tetragonal MgGa2Te4 [I-4, no. 82] by evGW0 from r²SCAN → minimum vertical QP gap in eigenvalue-only self-consistent GW with fixed W (evGW0) 2.93 eV
rhombohedral BaCa2Ag9 [R-3m, no. 166] by r2SCAN → width of the hyperbolic region 0.00 eV, mean imaginary dielectric constant ε₂ due to interband transitions at wavelengths of 800 to 2500 nm 48
ScNbPt2Sn2 [Pmn21] by r2SCAN → shear modulus μ 66.0 GPa, elastic modulus (E) 172 GPa, Poisson's coefficient ν 0.30, density 10.2 g/cm3, hydrostatic bulk modulus 144 GPa, universal anisotropy factor AU 0.11
tetragonal SrCaTi2N4 [P4mm, no. 99] by r2SCAN → average self-force constant of Sr 117 N/m, average self-force constant of Ca 76 N/m, average self-force constant of Ti 418 N/m, average self-force constant of N 216 N/m
monoclinic Pd5As [C2/m, no. 12], (001) surface, a half-occupied layer of Pd termination above Pd by r2SCAN → direction-averaged surface stress (tensile positive) 0.6 N/m
Ta5Ni4P4 [P-1], neutral P vacancy, 26-atom cell by PBEsol → average DOS within approximately ±0.4 eV of the Fermi level 0.535 states/eV per atom
tetragonal Rh2ZnIn5 [P4_2/m, no. 84] by r2SCAN → bulk modulus K 92 GPa
tetragonal TiPt5Be4 [P4/mmm, no. 123] by r2SCAN → partial DOS of Ti 3d states at EF per eV and Ti atom 0.72, partial DOS of Pt 5d states at EF per eV and Pt atom 0.18
tetragonal FrInPb [P4/nmm, no. 129] by r2SCAN → density of states at the Fermi level with spin-orbit coupling 0.14 per eV per atom
Y3Sc2Cu3 [Immm] by r2SCAN → width of the hyperbolic region 0.00 eV, mean imaginary dielectric constant ε₂ due to interband transitions at wavelengths of 800 to 2500 nm 37
monoclinic In6Ga5 [C2/m, no. 12] by r2SCAN → average volume per atom 23.2 Å³ per atom
hexagonal La3PtIn3Ge2 [P-62m, no. 189] by r2SCAN → principal component of the electric field gradient at the lanthanum site -2.56 ×10²¹ V/m², (Vxx − Vyy)/Vzz at the La site 0.79, unsigned quadrupole coupling constant (QCC) of La 12.7 MHz, frequency of the uppermost La NQR line 2.55 MHz, principal component of the electric field gradient at the indium site -10.9 ×10²¹ V/m², (Vxx − Vyy)/Vzz at the In site 0.02